formula & symmetry & theory & result \\
\hline
zinc monouranate & P21/c & r²SCANh & theoretical direct gap E$_{g}$^dir 3.14 eV; ρ 7.77 g/cm3 \\
Cu2ZnPbSe3Te & Cm & SevenNet-l3i5 (machine-learned potential) & Hill-averaged shear modulus G$_{H}$ 11.26 GPa; polycrystalline Young's modulus (Hill) 31.33 GPa; VRH Poisson's ratio 0.392; polycrystalline longitudinal elastic wave velocity v$_{l}$ 3.223 km/s; speed of sound (shear waves, polycrystal) 1.360 km/s; Θ$_{D}$ (elastic) 154.4 K \\